First-principles data

| compound | space group | system | method | temperature coefficient of the phonon-limited resistivity at 300 K (r2SCAN, with any spin-orbit correction) [% per K] |
|---|---|---|---|---|
| Hf1 N1 Ti1 | #65 | spin-orbit: if heavy | Ziman's formula (on r2SCAN's electron-phonon coupling, with PBEsol's spin-orbit correction) | 0.423 |
| NbSiTe | P4/nmm | spin-orbit: if heavy | Ziman's formula (on r2SCAN's electron-phonon coupling, with PBEsol's spin-orbit correction) | 0.374 |
| As1 Te5 Zr4 | #12 | spin-orbit: if heavy | Ziman's formula (on r2SCAN's electron-phonon coupling, with PBEsol's spin-orbit correction) | 0.348 |